DFT results

Q: What does r2SCAN shifted to the HSE06 gap give for YAuO3 (space group Pbcm)?
A: The long-wavelength limit of the optical refractive index n∞ is 2.24, the high-frequency dielectric constant is 5.04, the refractive index at 589 nm is 2.33, the long-wavelength Δn is 0.303, the double refraction for 589 nm light is 0.351 and the νd is 20.

Task: estimate the r2SCAN+rVV10 shifted to the HSE06 gap result for Rb3MgBr5 (space group I4/mcm).
Answer: long-wavelength limit of the optical refractive index n∞ 1.68, high-frequency dielectric constant 2.82, refractive index at 589 nm 1.70, long-wavelength Δn 0.002, double refraction for 589 nm light 0.002 and νd 38